rock-salt scandium monosulfide in Fm3̄m, no. 225 / r²SCAN / electrical resistivity due to phonon scattering at room temperature in the direction of highest conductivity (r²SCAN plus any spin-orbit coupling correction): 31.75 μΩ cm
IGZO (InGaZnO₄) in P2/m, no. 10, N_O-V_O, ordered alloy phase / r²SCAN (remark: the host may rearrange around N_O–v_O(+4); N_O–v_O(+4) may not be converged) / metastable trap level Et − Ev (5+/4+): -0.73 eV / metastable trap level Et − Ev (4+/3+): 0.17 eV
Y4HfRh5 in P4/mmm, +0.5% uniaxial strain along [001] / r²SCAN / volume per atom: 19.4 A^3/atom
Ni3 P4 Sc2 in P4̄m2, no. 115 / HSE06 / calculated electronic band gap: 0.00 eV